Computed values

Na2Sb4O7 (space group C2/c), Tb substitutional on Na
functional: r²SCAN with HSE06 band edges
N_unpaired (excluding 4f, q = +2): 0.00
N_unpaired (excluding 4f, q = +1): 1
N_unpaired (excluding 4f, q = 0): 0.00